Computed values

| formula | space group | functional | result |
|---|---|---|---|
| CoFe₂ | #139 | MEAM (force field) | volume of the unit cell 69.88 Å³; number of formula units Z 2 |
| Se₂SnTe₅Y₂ | #63 | r2SCAN+rVV10 | volume of the unit cell 1138 Å³; number of formula units Z 4 |
| SSeZn₂ | #115 | r2SCAN+rVV10 | volume of the unit cell 83.44 Å³; number of formula units Z 1 |
| Au₂BaO₄ | #88 | r2SCAN | volume of the unit cell (28 atoms) 430.4 Å³ |